First-principles data

Task: estimate the r2SCAN+rVV10 result for amorphous La59Si30Zr11 oxide (remark: a learned potential made the glass; this method failed its lab check; its conductivities tend to be low).
Answer: Allen–Feldman (AF) thermal conductivity at room temperature 0.666 W/m·K and thermal diffusivity κ/(ρc) at room temperature 0.319 mm²/s

Task: estimate the r2SCAN+rVV10 result for amorphous Si77Ca23 oxide (remark: a learned potential made the glass; this method failed its lab check; its conductivities tend to be low).
Answer: Allen–Feldman (AF) thermal conductivity at room temperature 0.856 W/m·K and thermal diffusivity κ/(ρc) at room temperature 0.465 mm²/s

Task: estimate the r2SCAN+rVV10 result for amorphous 48.1Al2O3-37PbO-14.8SiO2 (mol%) (remark: a learned potential made the glass; this method failed its lab check; its conductivities tend to be low).
Answer: Allen–Feldman (AF) thermal conductivity at room temperature 0.773 W/m·K and thermal diffusivity κ/(ρc) at room temperature 0.376 mm²/s

Task: estimate the r2SCAN+rVV10 result for amorphous 53.8In2O3-46.2SnO2 (mol%) (remark: a learned potential made the glass; this method failed its lab check; its conductivities tend to be low).
Answer: Allen–Feldman (AF) thermal conductivity at room temperature 0.749 W/m·K and thermal diffusivity κ/(ρc) at room temperature 0.307 mm²/s